## AgBi(CO3)2 [R3m]
HSE06 with spin-orbit coupling results
HSE06 spin-splitting energy ΔE at the CBM: 0.000 meV
energy gap E_g from the HSE06 hybrid functional with spin–orbit interaction: 3.22 eV
HSE06 VB-edge uniaxial spin fraction: 51 %
VB-edge spin splitting Δ_v from HSE06: 26 meV
VBM k-linear spin-splitting strength (HSE06+SOC): 0.11 eV Å
coefficient of the k-linear term in the conduction-band-edge spin splitting calculated with HSE06: 0.02 eV Å